Calculated properties

[r2SCAN] rhombohedral ordered Na0.5Li2.5Sb [R3m]: density ρ = 3.23 g/cm^3, decomposition energy (negative if stable) = 76 meV/atom, cohesive energy per atom = 2.40 eV atom⁻¹
[PBE] orthorhombic BaSmCuS3 [Cmcm]: density ρ = 5.13 g/cm^3
[r2SCAN] tetragonal LaOBr [P4/nmm]: density ρ = 5.95 g/cm^3, decomposition energy (negative if stable) = -161 meV/atom, cohesive energy per atom = 6.00 eV atom⁻¹; vs expt.: density 6.11 g/cm³ (PbFCl type, X-ray density from lattice constants, X-ray diffraction)
[r2SCAN] rhombohedral Ba2LaSbO6 [R-3]: density ρ = 6.49 g/cm^3, decomposition energy (negative if stable) = -91 meV/atom, cohesive energy per atom = 5.62 eV atom⁻¹